ordered Hf0.5Ti0.5O2 (Pc) by GGA-PBEsol → unit-cell volume (12 atoms) 126.4 Å³
Mo3Ti (Pm-3n) by GGA-PBEsol → unit cell volume (8 atoms) 124.1 Å³
O6Sr2TiV (I4/mmm) by r2SCAN+U → unit cell volume 234.6 Å³, number of formula units Z 2
Cu2ZnGeSe4 (I-4) by r²SCAN → unit cell volume (Z = 2) 348.3 Å³
LiNO2 (Imm2) by GGA-PBEsol → cell volume (Z = 2) 81.01 Å³, volume per atom 10.13 Å³
Hf2In2Ti3Zr (Fmmm) by PET-OMat-S (machine-learned potential) → cell volume 642.9 Å³, number of formula units Z 4
Fe9Ti2Zr (R-3m) by r²SCAN → unit cell volume (hexagonal axes) 485.3 Å³, number of formula units Z 3, volume per atom 13.48 Å³
BaHfO6PbSr (Pmm2) by GGA-PBE → unit cell volume (10 atoms) 152.0 Å³
MoNb2Pt (P4/mmm) by PET-MAD-S 1.6 (machine-learned potential) → unit cell volume 66.79 Å³, number of formula units Z 1, volume per atom 16.70 Å³
Hg2CdTe3 (P-3m1) by HSE → cell volume V (6 atoms) 168.4 Å³
tetragonal zircon BiVO4 (I41/amd) by r2SCAN+D4 → cell volume (Z = 4) 341.0 Å³
Nb2WMo8 (C2/m) by r2SCAN+rVV10 → cell volume V 350.4 Å³, number of formula units Z 2
PdTa2O7 (C2/c) by r²SCAN → volume of the conventional unit cell (Z = 4) 459.2 Å³, volume per atom 11.48 Å³
Ba2F12Rb2V3 (R-3m) by r2SCAN+U → unit-cell volume (hexagonal axes) 840.8 Å³, number of atoms in the cell 57, volume per atom 14.75 Å³
Ag3Cu2La6Zn (I4mm) by SevenNet-l3i5 (machine-learned potential) → unit cell volume (Z = 2) 637.9 Å³
As2O8Pb3 (R-3m) by r2SCAN+rVV10 → cell volume V (hexagonal axes) 555.4 Å³, number of formula units Z 3, volume per atom 14.24 Å³